Simulation summary

compound  symmetry  method  result
Ni2Ba2Si  #166  r2SCAN+rVV10  volume of the unit cell (hexagonal axes, 15 atoms) 393.8 Å³
SrHgPb  P63/mmc  r²SCAN  unit cell volume (Z = 2) 192.5 Å³
PdSrBr6  #148  HSE06  unit cell volume (hexagonal axes, Z = 3) 749.6 Å³; volume per atom 31.23 Å³
KScHf2O6  P4/mmm  PBEsol  unit cell volume (Z = 1) 130.4 Å³; volume per atom 13.04 Å³
Ti9Cd3CN2  P-3m1  r²SCAN  conventional cell volume 219.9 Å³; number of formula units Z 1
CH6N4O4  #14  r2SCAN+D4  cell volume (60 atoms) 516.7 Å³
La5Ru3Ga2  I213  r²SCAN  unit cell volume (Z = 4) 970.8 Å³
phenacite-type germanium(IV) nitride  -  PET-MAD-S 1.6 (machine-learned potential)  unit-cell volume (14 atoms) 172.3 Å³
NiLaAs  #109  OFR2  volume of the conventional unit cell (Z = 4) 240.5 Å³
Ge2AsTe3  Immm  r2SCAN+rVV10  conventional cell volume 307.8 Å³; number of atoms in the cell 12
ZrSBr  #59  r²SCAN  cell volume V (Z = 2) 153.4 Å³
PtFeLiO4  #74  r²SCAN  volume of the unit cell (Z = 4) 307.7 Å³
Cr5RbO8  #12  r2SCAN+U  volume of the conventional unit cell (Z = 2) 317.0 Å³
CuPd3Ni2  #99  r²SCAN  unit cell volume (Z = 1) 77.88 Å³
HgCa3O  #221  HSE06  cell volume (5 atoms) 114.2 Å³
CoAuS2  #166  SevenNet-l3i5 (machine-learned potential)  unit cell volume (hexagonal axes) 207.9 Å³; number of atoms in the cell 12
Zn2Si  #225  r²SCAN  unit cell volume (Z = 4) 198.6 Å³
Zr6Pd16Si7  Fm-3m  r²SCAN  unit cell volume (Z = 4) 1813 Å³
Ti2WV2  #166  PBEsol  unit cell volume (hexagonal axes) 219.6 Å³; number of atoms in the cell 15
V2CN  #123  LDA  conventional cell volume (Z = 1) 33.63 Å³; volume per atom 8.407 Å³
CrZr4S4  #87  r²SCAN  volume of the unit cell (Z = 2) 342.3 Å³; volume per atom 19.02 Å³
Y2BiSbO8  Cmmm  HSE06  unit cell volume 328.9 Å³; number of formula units Z 2; volume per atom 13.70 Å³
NbZr2TiN4  Pmm2  SevenNet-l3i5 (machine-learned potential)  unit cell volume 89.43 Å³; number of formula units Z 1; volume per atom 11.18 Å³
In3Au  #194  PBE+D3(BJ)  unit cell volume (Z = 2) 192.4 Å³; volume per atom 24.05 Å³
antimony(III) selenide (Sb2Se3)  #62  SevenNet-0+D3(BJ) (machine-learned potential)  conventional cell volume 521.3 Å³; number of atoms in the cell 20
AuHf  #129  optB88-vdW  unit cell volume (4 atoms) 77.88 Å³; volume per atom 19.47 Å³
PrIr2Si2  P4/nmm  r²SCAN  cell volume 173.1 Å³; number of atoms in the cell 10; volume per atom 17.31 Å³
HgCdS4  P21/c  r2SCAN+rVV10  volume of the conventional unit cell 256.9 Å³; number of atoms in the cell 12; volume per atom 21.41 Å³
hcp Dy  P63/mmc  revTPSS  cell volume (2 atoms) 61.00 Å³; volume per atom 30.50 Å³
HfTiCO  #123  r²SCAN  unit cell volume (4 atoms) 43.85 Å³
FeZrF6  Fm-3m  r²SCAN  cell volume V 537.9 Å³; number of atoms in the cell 32; volume per atom 16.81 Å³
V2Hf2C3N  #47  PBEsol  cell volume V 84.53 Å³; number of formula units Z 1